Simulation summary

At the DFT (LDA) level, Ti2NiSi2 (P4/mbm) shows a unit-cell volume (Z = 2) of 132.6 Å³.
According to r²SCAN+rVV10, HfRe2N6 (hafnium rhenium nitride) (Pbcn, No. 60) has a cell volume (Z = 4) of 543.2 Å³ and a volume per atom of 15.09 Å³.
At the MACE-MPA-0 (machine-learned potential) level, HfTiFe2H2 (hafnium titanium iron hydride) (Amm2, No. 38) shows a unit cell volume of 121.9 Å³ and a number of atoms in the cell of 12.
According to SevenNet-0 (machine-learned potential), Ge3Si5 (Pmm2) has a cell volume V of 172.1 Å³ and a number of atoms in the cell of 8.